Computed values

compound  functional  remark  thermal conductivity at 300 K from Allen-Feldman theory [W m-1 K-1]  thermal diffusivity D at T = 300 K [mm²/s]
melt-quenched amorphous Si<sub>3</sub>N (2.549 g/cc)  r2SCAN+rVV10  a learned potential made the glass; this method failed its lab check; its conductivities tend to be low  0.820  0.451
amorphous Zr47Al31Hf11Y11 oxynitride with 12% N  r2SCAN+rVV10  a learned potential made the glass; this method failed its lab check; its conductivities tend to be low  0.992  0.401